Simulation summary

formula & symmetry & method & remark & result \\
\hline
ordered Si$_{0.5}$Ge$_{0.5}$O$_2$ & Pnc2, orthorhombic & rMS-RPBEl & - & cell volume (12 atoms) 103.1 Å³ \\
Sr$_4$Ni$_3$C$_5$ & C2/m, monoclinic & r2SCAN & - & cell volume (24 atoms) 424.8 Å³; volume per atom 17.70 Å³ \\
Nb$_5$Ni & P4/mmm, tetragonal & PBEsol & - & cell volume (Z = 1) 98.16 Å³ \\
Ta5RuB4 & Pmm2 & PBE & - & cell volume 123.2 Å³; number of formula units Z 1 \\
Sr3Ir & P6322 & MACE-MPA-0 (machine-learned potential) & - & cell volume 329.0 Å³; number of atoms in the cell 8 \\
ZnTe (zinc telluride) & P6$_3$/mmc, hexagonal & r2SCAN & - & cell volume (Z = 2) 94.79 Å³ \\
Ga$_3$AlPN$_3$ & Pm, monoclinic & HSE06 & - & cell volume 104.6 Å³; number of atoms in the cell 8; volume per atom 13.07 Å³ \\
Hf$_2$Rh$_3$Pd$_3$ & Pmmm, orthorhombic & r2SCAN & - & cell volume 123.1 Å³; number of formula units Z 1; volume per atom 15.39 Å³ \\
AuAg$_{3}$Te$_{2}$ & R32 & PBEsol & - & cell volume (hexagonal axes, 18 atoms) 434.7 Å³ \\
RbNiAuS$_2$ & C2/m, monoclinic & r2SCAN+rVV10 & - & cell volume 466.4 Å³; number of formula units Z 4 \\
SrCaPt6In4 & P6/mmm & HISS & - & cell volume 246.2 Å³; number of formula units Z 1 \\
Fe2B2O5 & P-1 & vdW-DF-cx & - & cell volume 171.0 Å³; number of formula units Z 2 \\
RaHfN$_2$ & P4/nmm, tetragonal & r2SCAN & - & cell volume 149.9 Å³; number of formula units Z 2; volume per atom 18.74 Å³ \\
YCu$_6$Si$_2$ & P4/mmm, tetragonal & r2SCAN & - & cell volume (Z = 1) 124.2 Å³ \\
Sr2HgCrS4 & P4/mmm & PBEsol & - & cell volume (8 atoms) 213.9 Å³ \\
Sr(NO$_3$)$_2$ (strontium nitrate) & Pa$\bar{3}$, cubic & HSE06 & - & cell volume (36 atoms) 482.8 Å³ \\
Ta$_4$CN & P312, trigonal & r2SCAN+rVV10 & - & cell volume (Z = 3) 241.4 Å³; volume per atom 13.41 Å³ \\
SrMg$_2$PtGa & I4mm, tetragonal & SOGGA11 & - & cell volume 245.6 Å³; number of atoms in the cell 10 \\
LuHf$_2$NbO$_8$ & I$\bar{4}$m2, tetragonal & PBEsol & - & cell volume 317.6 Å³; number of formula units Z 2; volume per atom 13.23 Å³ \\
BeCdHg4Zn2Te8 & Cm & r2SCAN & - & cell volume (32 atoms) 1023 Å³ \\
AcRhO$_3$ & Pnma, orthorhombic & r2SCAN & - & cell volume 262.4 Å³; number of atoms in the cell 20 \\
GdAgSiO$_4$ & Pnma, orthorhombic & PBE+U & - & cell volume (Z = 4) 404.6 Å³ \\
Ag$_2$AlTe$_3$ & Cc, monoclinic & r2SCAN & - & cell volume (Z = 4) 741.0 Å³ \\
Ga$_3$Al$_5$PAs$_7$ & Pm, monoclinic & MACE-MPA-0 (machine-learned potential) & - & cell volume 370.4 Å³; number of formula units Z 1 \\
Hf$_2$Pt$_3$ & I4/mmm, tetragonal & PBEsol & - & cell volume (10 atoms) 173.0 Å³; volume per atom 17.30 Å³ \\
LaTiPt$_2$Ge$_2$ & P$\bar{3}$m1, trigonal & SevenNet-l3i5 (machine-learned potential) & - & cell volume 117.0 Å³; number of atoms in the cell 6 \\
Cd3Hg2Se2Te3 & Cm & r2SCAN & - & cell volume 657.0 Å³; number of formula units Z 2 \\
Ca$_2$Ga$_2$Se$_5$ & P$\bar{3}$m1, trigonal & PET-MAD-S 1.6+D3(BJ) (machine-learned potential) & - & cell volume (Z = 1) 232.4 Å³ \\
ZnSe & Fm-3m & LDA & - & cell volume (8 atoms) 141.4 Å³ \\
MnGaSbS & R3m, rhombohedral & PBEsol & not the ground state & cell volume (hexagonal axes) 296.2 Å³; number of formula units Z 3; volume per atom 24.69 Å³ \\
Cr$_3$FeAl$_4$ & P4/mmm, tetragonal & PBEsol & not the ground state & cell volume (Z = 1) 104.2 Å³; volume per atom 13.03 Å³ \\
TlLiZnS$_2$ & I$\bar{4}$m2, tetragonal & r2SCAN & - & cell volume 206.6 Å³; number of atoms in the cell 10 \\